Computed values

SrPb2Bi [P4/mmm] was studied in PET-MAD-S 1.6 (machine-learned potential), where its cell volume V equals 127.6 Å³, its number of atoms in the cell equals 4 and its volume per atom equals 31.90 Å³.
CsKPdC2 [P3m1] was studied in PBEsol, where its cell volume V (Z = 1) equals 131.0 Å³.
Within SG4, In4SnO8 [C2/m] is found to have a cell volume V (26 atoms) of 364.9 Å³.
In2GaSb2P [Cm] was studied in PBE, where its cell volume V (12 atoms) equals 368.0 Å³.
Within HSE06, Be2SiCN4 [I-4] is found to have a cell volume V of 114.5 Å³, a number of formula units Z of 2 and a volume per atom of 7.155 Å³.
KNaAl2S4 [I-4] was studied in r2SCAN+rVV10, where its cell volume V equals 371.7 Å³ and its number of formula units Z equals 2.
Within HSEsol, antimony pentachloride [P6_3/mmc] is found to have a cell volume V of 418.1 Å³, a number of formula units Z of 2 and a volume per atom of 34.84 Å³.
Within r2SCAN, Sr3NiPtO6 [R-3c] is found to have a cell volume V (hexagonal axes) of 890.3 Å³, a number of formula units Z of 6 and a volume per atom of 13.49 Å³.
Y2CI2 [P-3m1] was studied in r2SCAN+rVV10, where its cell volume V equals 134.9 Å³, its number of formula units Z equals 1 and its volume per atom equals 26.98 Å³.
Within PET-OMat-S (machine-learned potential), In3AlN4 [R3m] is found to have a cell volume V (hexagonal axes) of 352.3 Å³ and a number of formula units Z of 3.
Ba2SrSn2O7 [I4/mmm] was studied in r2SCAN, where its cell volume V (24 atoms) equals 363.6 Å³.
Within HSE06, Hf2ZrRuN4 [P4mm] is found to have a cell volume V of 90.13 Å³ and a number of atoms in the cell of 8.
Within PBE, Sr2MgReS6 [Fm-3m] is found to have a cell volume V of 893.3 Å³ and a number of atoms in the cell of 40.
Pd [Fm-3m] was studied in r2SCAN, where its cell volume V equals 59.86 Å³ and its number of atoms in the cell equals 4.
Within r2SCAN, Ag2CdGeSeSTe2 [Cm] is found to have a cell volume V (Z = 2) of 452.4 Å³.
NbCu2 [Immm] was studied in HISS, where its cell volume V (Z = 2) equals 82.45 Å³ and its volume per atom equals 13.74 Å³.